A neutral vacancy on the P sublattice (site 1 of 3) in rhombohedral In7P3As4 (R3m) (42-atom cell, from the pure elements) was studied in DFT (PBEsol) (remark: doubtful), where its energy of formation equals 2.28 eV.

Within r2SCAN meta-GGA, cubic LaIn3 (Pm-3m) is found to have a shear modulus G of 29.4 GPa, a Young modulus of 74.9 GPa, a Poisson's ratio of 0.27, a ρ_calc of 7.41 g/cc, an inverse volume compressibility of 55.0 GPa and an elastic anisotropy (universal index) of 0.03.

zircon GdVO4 (+1.5% biaxial strain in the (100) plane) was studied in DFT (PBEsol), where its electron effective mass m* equals 1.05 m₀.

orthorhombic Be2Cd3STe4 (Imm2) was studied in MACE-MPA-0 (machine-learned potential), where its heat of formation equals -0.45 eV atom⁻¹.

Within r2SCAN+D3(BJ), tetragonal ordered MgS0.8Te0.2 (I-4m2) is found to have a softest optical mode frequency at q = 0 (negative if unstable) of 53.00 cm-1, an orientationally averaged electronic relative permittivity εr,∞ of 4.091, a directionally averaged long-wavelength refractive index of 2.023 and a birefringence (ne − no) of -0.004.

Within r2SCAN+rVV10, tetragonal Sr2CaZnN (P4/mmm) is found to have a reflectivity at 450 nm of 32 %, a reflectivity at 550 nm of 27 %, a reflectivity at 633 nm of 20 % and a reflectivity at 650 nm of 20 %.

NaMnSi2O6 (C2/c) was studied in r2SCAN+U and HSE06, where its clamped-ion dielectric permittivity ε(∞) equals 3.19, its ε0 − ε∞ equals 4.55, its refraction index equals 1.78, its n_max − n_min equals 0.118, its normal-incidence reflectivity from ε∞ equals 0.079 and its electronic polarizability αe equals 10.7 Å³ per formula unit. As measured, it has a refractive index of 1.835 (namansilite (pyroxene), at 589 nm, greatest principal value, natural mineral).

Mg2Y2CuAu3 (I4mm) was studied in PET-MAD-S 1.6 (machine-learned potential), where its volume equals 20.0 A^3/atom.

Within r2SCAN meta-GGA, BaSrYNbO6 (P42/n) is found to have a K0 of 146 GPa.

A (100) film of InAlO3 (about 10 Å thick (on the ordered crystal's own axes), with S for the outermost O) was studied in HISS, where its computed bandgap energy equals 3.36 eV.

Within r2SCAN+rVV10, monoclinic Li2ReBr6 (C2/m) is found to have an energy cost of exfoliation per unit area (ΔE_exf) of 12.6 meV/Å² and an exfoliation energy per unit area without the van der Waals term of 2.43 meV/Å².

Rb2PtI4Br2 (I4/mmm) was studied in r2SCAN+rVV10, where its E(VB) − E(VB−1) equals 0.31 eV.

Within r2SCAN meta-GGA, orthorhombic La3Ga4Ge4 (Immm) is found to have a ρλ along the worst axis of 22.6 ×10⁻¹⁶ Ω m².

Within r2SCAN+rVV10, trigonal ordered W0.5Mo0.5S2 (P-3m1) is found to have a phonon cutoff frequency of 473 cm-1, an average phonon frequency of 291 cm-1, a Debye temperature from the mean phonon frequency of 557 K, a maximum phonon gap width Δω_max of 43 cm-1, a vibrational zero-point energy of 54.0 meV atom⁻¹ and a constant-volume specific heat (Cv, 298 K) of 0.307 J g⁻¹ K⁻¹.

Within vdW-DF2, tetragonal LaIrGa3 (I4mm) is found to have an electronic density of states near the Fermi level (within about 0.2 eV) of 0.673 states/eV per atom.

Within r2SCAN meta-GGA, the 99Ru Mössbauer spectrum of NiRu4Ir7 (P-1) is found to have a ⟨δ⟩ relative to Ru metal of -0.11 mm/s.

Within SevenNet-0 (machine-learned potential), monoclinic Hf2CoGe (P21/m) (remark: doubtful: it relaxed to a cell whose proportions differ from the given one's by over 8%) is found to have a K0 of 133 GPa.

trigonal PbHgNpBr6 (P-31c) was studied in r2SCAN+rVV10 shifted to the HSE06 gap, where its no(589 nm) equals 2.08 and its refractive index n in the crystallographic c direction at λ = 589 nm equals 1.96.

Within r2SCAN meta-GGA, stannite Cu2ZnSnSe4 is found to have a % change in a per 1% change in cell volume of 0.34 and a percent change in lattice parameter c per 1% change in volume of 0.33.

orthorhombic BaSrMnS3 (Pnma) was studied in r2SCAN+rVV10, where its Sr NQCC (absolute value) equals 16.7 MHz, its highest Sr NQR frequency equals 2.75 MHz, its principal component of the electric field gradient at the manganese site equals -0.81 ×10²¹ V/m², its quadrupole asymmetry parameter for manganese equals 0.50, its Mn NQCC (absolute value) equals 6.48 MHz and its highest Mn NQR frequency equals 1.86 MHz.

Cu2Cr3GeS8 (R-3m) was studied in r2SCAN meta-GGA (remark: without LO-TO splitting), where its top zone-centre optical mode equals 384 cm-1.

The (401) surface of BaAuGa (P213) was studied in r2SCAN+rVV10, where its specific surface energy equals 0.94 J m-2.

Within r2SCAN meta-GGA, cubic Mg16TiAl12 (I-43m) is found to have a Fermi-level spin polarization of 15 %.

Within r2SCAN meta-GGA, Nb7Ni (R-3m) (+1% uniaxial strain along [11-20], other dimensions held) is found to have an average nearest-neighbor distance ⟨dNN⟩ of 2.749 Å, a minimum distance from Nb to its nearest neighbors of 2.679 Å and a largest Nb–ligand distance in the first coordination shell of 3.290 Å.

trigonal Sr2YSe3 (P-3m1) was studied in r2SCAN+rVV10, where its reflectance dip wavelength equals 590 nm and its dip reflectance equals 4 %.

Within BEEF-vdW, monoclinic NiPt5Cu4Ga2 (C2/m) is found to have a volume of 14.1 A^3/atom.

Within r2SCAN meta-GGA, BaZn2Sn2 (P4/nmm) is found to have a CIELAB lightness L* of 79, a CIE a* of -2, a b* of -3 and a chroma (C*ab) of 3.

Electrons in Rb3Co(CN)6 (P21/c) was studied in r2SCAN+SOC (remark: The electrons are so heavy that they may hop rather than move in bands, which the calculation assumes), where its peak τ-scaled power factor σS²/τ at 300 K equals 1.6 ×10¹⁰ W/(m K² s), its peak τ-scaled power factor σS²/τ at 600 K equals 1.1 ×10¹⁰ W/(m K² s) and its peak τ-scaled power factor σS²/τ at 900 K equals 0.80 ×10¹⁰ W/(m K² s).

tetragonal Ce3PN5 (I4/mcm) was studied in r2SCAN meta-GGA, where its E_above_hull equals 0.0 meV atom⁻¹, its cohesive energy per atom equals 5.90 eV atom⁻¹ and its ρ_calc equals 7.21 g/cc.

Within r2SCAN with HSE06 band edges, interstitial Lu in monoclinic LuNbO4 (P2/c) is found to have a zero-phonon line energy E_ZPL for capture of a hole by the defect with charge +2 of 3.39 eV, a structural relaxation energy after a defect of charge +2 captures a hole of 0.44 eV, a ⟨ħω⟩ (h⁺ capture, initial q = +2) of 69 meV, a lower bound on the Huang–Rhys factor S for hole capture in charge state +2 of 6.4, a classical barrier ΔEb for non-radiative hole capture in the +2 charge state of 4.96 eV and a free-to-bound emission peak (radiative hole capture, initial q = +2) of 2.95 eV.

Within DFT (PBEsol), Ag2AlFeCl6I2 (P1) (spins alternating (010) planes) is found to have a largest local spin magnetic moment μ_spin of 3.563 Bohr magnetons and an energy relative to the ferromagnetically initialized state of -11.64 meV per Fe atom.

Within r2SCAN meta-GGA, tetragonal BeAl2SiN4 (I-42m) is found to have an Al NQCC (absolute value) of 2.70 MHz, a highest Al NQR frequency of 0.811 MHz, a principal component of the electric field gradient at the silicon site of 0.48 ×10²¹ V/m², a quadrupole asymmetry parameter for silicon of 0.00, a principal component of the electric field gradient at the nitrogen site of 1.94 ×10²¹ V/m² and a quadrupole asymmetry parameter for nitrogen of 0.61.